DFT results

Formula, Space group, Theory, Remark, Total magnetic moment [μB per formula unit]
PdAg₁₅, P6̄m2, r²SCAN+rVV10, -, 0.00
Fe₃Mo₃Ge₂, R32, GGA-PBEsol, doubtful: two programs disagree under PBEsol; another spin order may be lower, 3.39